Formula & Space group & Functional & Result \\
\hline
Au$_{2}$CsSc$_{2}$ & I4/mmm, tetragonal & PBE & total magnetic moment 0.00 μB/formula unit \\
Be$_{7}$C$_{2}$N$_{2}$ & Fd-3m, cubic & r²SCAN & total magnetic moment per formula unit 0.00 μB \\